Computed values

We ran DFT-PBE on orthorhombic Ti2SiGe (space group Pmmm) and found that its conventional cell volume is 61.84 Å³ and its number of formula units Z is 1. When hexagonal CdTa3B8 (space group P6/mmm) is calculated with HISS+SOC (remark: doubtful: the cell isn't fully relaxed), the unit cell volume (12 atoms) is 116.7 Å³ and the volume per atom is 9.722 Å³. We ran Stillinger-Weber (force field) on rhombohedral CdZnSSe (space group R3m) and found that its cell volume (hexagonal axes) is 285.9 Å³ and its number of formula units Z is 3. We ran rVV10 on trigonal NbReSeTe3 (space group P3m1) and found that its conventional cell volume is 155.5 Å³ and its number of formula units Z is 1. When LaAlSi (space group I41md) is calculated with DFT (r2SCAN), the unit cell volume is 275.9 Å³ and the number of atoms in the cell is 12. We ran SCAN on tetragonal TiPt2Al (space group P4/mmm) and found that its volume of the unit cell (4 atoms) is 57.22 Å³. When orthorhombic TaVCSn (space group Pmm2) is calculated with DFT-PBE, the unit cell volume is 69.90 Å³ and the number of formula units Z is 1. We ran DFT (r2SCAN) on orthorhombic Mg2AlNbO6 (space group Pna21) and found that its unit-cell volume (Z = 4) is 426.8 Å³ and its volume per atom is 10.67 Å³. We ran optB86b-vdW on orthorhombic HfAu3 (space group Pmmn) and found that its cell volume V is 143.2 Å³, its number of formula units Z is 2 and its volume per atom is 17.90 Å³. We ran MACE-MPA-0 (a learned potential that was trained on PBE), at its own relaxed structure and not DFT's on D022 NbAl3 and found that its unit cell volume (Z = 2) is 123.8 Å³. We ran DFT (r2SCAN) on monoclinic InV3O9 (space group C2/c) and found that its volume of the conventional unit cell (52 atoms) is 870.0 Å³. When RePt (space group Pmma) is calculated with DFT-PBE, the conventional cell volume is 60.26 Å³ and the number of formula units Z is 2. We ran DFT-PBEsol on trigonal Fe2Co3Ge (space group P-3m1) and found that its unit-cell volume is 67.02 Å³ and its number of atoms in the cell is 6. We ran r²SCAN-L on orthorhombic TiAl (space group Pnma) and found that its cell volume is 127.3 Å³ and its number of formula units Z is 4. When monoclinic La5B2N6 (space group C2/m) is calculated with r²SCAN+rVV10, the unit cell volume is 401.4 Å³ and the number of atoms in the cell is 26. We ran r²SCANh on Cs2CuMnCl6 (space group I4/mmm) and found that its unit-cell volume is 528.6 Å³, its number of formula units Z is 2 and its volume per atom is 26.43 Å³. We ran DFT-PBEsol on tetragonal HoBiThO2 (space group I4mm) and found that its cell volume is 196.4 Å³, its number of formula units Z is 2 and its volume per atom is 19.64 Å³. When ZrCr6Ge6 (space group Amm2) is calculated with DFT (r2SCAN), the conventional cell volume (26 atoms) is 392.9 Å³ and the volume per atom is 15.11 Å³. We ran PET-OMat-S (machine-learned potential) on rhombohedral La2CoAg (space group R-3m) and found that its unit cell volume (hexagonal axes) is 329.4 Å³ and its number of formula units Z is 3. We ran DFT-PBEsol on tetragonal AgAlZrSe4 (space group I-4) and found that its unit cell volume is 374.3 Å³ and its number of formula units Z is 2. We ran hybrid DFT (HSE06) on tetragonal Hf4AgCu (space group P4/mmm) and found that its cell volume (Z = 1) is 119.5 Å³. We ran GFN1-xTB (tight binding) on SnSi2Ge3 (space group Cc) and found that its volume of the unit cell (24 atoms) is 585.7 Å³ and its volume per atom is 24.40 Å³. When tetragonal RbAg2CuS2 (space group I4/mmm) is calculated with DFT-PBEsol, the cell volume (Z = 2) is 279.1 Å³ and the volume per atom is 23.25 Å³. We ran HSE03 on orthorhombic Zr2SiGe (space group Pmn21) and found that its cell volume V is 144.6 Å³ and its number of atoms in the cell is 8. We ran PET-OMAD-S (machine-learned potential) on Lu3Sc3Ru4Al2 (space group I4/mmm) and found that its volume of the conventional unit cell (24 atoms) is 430.5 Å³ and its volume per atom is 17.94 Å³. When triclinic Be13Si3B6C2 (space group P1) is calculated with DFT (r2SCAN), the conventional cell volume is 194.9 Å³, the number of formula units Z is 1 and the volume per atom is 8.120 Å³. When tetragonal Ti6CuGa (space group P4/mmm) is calculated with DFT (r2SCAN), the unit cell volume (Z = 1) is 127.1 Å³. We ran DFT (LDA) on orthorhombic LaSeO (space group Cmce) and found that its unit cell volume (Z = 8) is 480.9 Å³. When Ta3Sb5O16 (space group P-1) is calculated with DFT-PBEsol, the volume of the unit cell (Z = 1) is 323.3 Å³ and the volume per atom is 13.47 Å³. When hexagonal TaNbN2 (space group P-6m2) is calculated with SevenNet-0 (machine-learned potential), the volume of the unit cell is 44.08 Å³ and the number of formula units Z is 1. We ran revPBE on rock salt NaCl and found that its unit cell volume is 199.0 Å³ and its number of formula units Z is 4. When cubic GaSn3 (space group Fm-3m) is calculated with DFT (LDA), the unit cell volume is 382.1 Å³ and the number of formula units Z is 4.